Calculated properties

According to r²SCAN, a hexagonal ErMgPd(11-20) slab (P-62m) (outermost layer half a layer of Mg, subsurface 2 Er and, on the other side, outermost layer half a layer of Mg, subsurface 2 Mg) has an avg. surface energy γs of 1.15 J m⁻² and a mean tensile surface stress averaged over in-plane directions of 1.4 N/m.
According to r²SCAN, La2NiGeN (P21/m) has a N_5d(EF) of La in states/(eV·La atom) of 0.27, a N_4f(EF) of La in states/(eV·La atom) of 0.058, a N_3d(EF) of Ni in states/(eV·Ni atom) of 0.73, a N_4s(EF) of Ge in states/(eV·Ge atom) of 0.014, a N_4p(EF) of Ge in states/(eV·Ge atom) of 0.57 and a N_2p(EF) of N in states/(eV·N atom) of 0.17.
At the r2SCAN+rVV10 with HSE06 band edges level, the F_Te defect in tetragonal Zn3BeTe4 (I-42m) shows a zero-phonon line for hole capture in charge state 0 of 1.70 eV, a relaxation energy E_rel (hole capture, initial charge 0) of 0.95 eV, an avg. phonon energy (h⁺ capture at q = 0) of 17 meV, a Huang–Rhys factor S (lower bound, hole capture, q = 0) of 56.2, a classical NMP hole-capture barrier (initial charge state 0) of 0.15 eV and an emission peak energy for radiative hole capture in charge state 0 of 0.75 eV.
According to Boltzmann equation in r2SCAN+rVV10, wurtzite MgSe has a fraction of the phonon thermal conductivity carried by interband tunneling at 300 K (r2SCAN BTE) of 0.17 %, a max-to-min anisotropy ratio of the phonon thermal conductivity at 300 K from r²SCAN BTE calculations of 1.18, a κ_lat along the lowest-conductivity axis (T = 300 K, BTE, r²SCAN) of 21.99 W m-1 K-1, an average phonon linewidth-to-frequency ratio at 300 K from the Boltzmann transport equation with r2SCAN of 0.71 % and an average lattice thermal conductivity at 300 K from the Boltzmann transport equation with r2SCAN of 23.32 W m-1 K-1.
At the r2SCAN+rVV10 level, the tetragonal FeNi(101)/trigonal Mg4Ta2O9(0001) interface (remark: this method failed a lab check: work of separation) shows a work of separation W_sep of 1.12 J m⁻².
At the r²SCAN level, a monoclinic Ca2Ti3O8(31-1) slab (C2/m) (outermost layer 2 O, subsurface Ti, from the bulk band edges) shows a CBM depth below vacuum of 3.60 eV.
According to r2SCAN+rVV10, triclinic C28H16Cu2F8N2O10 (P-1) has an elastic stiffness constant C44 of 21.7 GPa, an elastic stiffness constant C55 of 7.2 GPa, an elastic stiffness constant C66 of 7.3 GPa, an elastic stiffness constant C14 of -5.7 GPa, an elastic stiffness constant C15 of 3.3 GPa and an elastic stiffness constant C16 of 0.0 GPa.
At the r2SCAN+rVV10 level, Cs3CuBr5 (Ibam) shows a magnetic moment at the Cu site of 0.53 μB.
According to HSE06, monoclinic MnAlB (C2/m) has an E_f of 0.25 eV/atom.
According to r²SCAN, Pt4Cu5Ge (P-1) (remark: metallic, and in good metals electrons carry most of the heat) has a Pugh ratio (K/G) of 3.25, a longitudinal sound velocity of 4.42 km/s, a transverse sound velocity of 2.06 km/s, a mean sound velocity vm of 2.32 km/s, a Debye temperature of 292 K and a minimum lattice thermal conductivity of 0.84 W m-1 K-1.
According to GGA-PBEsol, a hexagonal ordered Ti3In0.5Ga0.5(30-31) slab (P-6m2) has a surface energy γ of 2.00 J m⁻².
At the r²SCAN level, hexagonal Dy3NiGaS7 (P6_3) (at 300 K) shows a lattice thermal conductivity κL in the a direction of 1.4 W m-1 K-1, a b-axis lattice thermal conductivity of 1.4 W m-1 K-1 and a lattice thermal conductivity along the c axis of 2.5 W m-1 K-1.
At the r2SCAN+rVV10 level, amorphous IGTO (In:Ga:Sn = 38:35:27) (remark: a learned potential made the glass) shows a specific heat capacity in the harmonic approximation at 500 K of 0.467 J/(g K) and a specific heat capacity in the harmonic approximation at 600 K of 0.482 J/(g K).
At the r²SCAN level, tetragonal BaPbBr2F2 (P4mm) shows a n(Ba 5p) per atom summed over filled states of 6.0, a barium 5p band centre (filled states only, valence band top at zero) of -10.40 eV, a n(Pb 6s) per atom summed over filled states of 1.9, a lead 6s band centre (filled states only, valence band top at zero) of -5.72 eV, a n(Pb 6p) per atom summed over filled states of 0.8 and a lead 6p band centre (filled states only, valence band top at zero) of -2.66 eV.
According to r²SCAN, orthorhombic Lu3Pd5 (Cmcm) has a density of electronic states at εF of 0.31 per eV per atom.
According to r²SCAN, MgZrPt2Sb2 (I-42d) has a Mg-projected mean phonon frequency of 224 1/cm, a Zr-projected mean phonon frequency of 190 1/cm, a Pt-projected mean phonon frequency of 107 1/cm and a Sb-projected mean phonon frequency of 144 1/cm.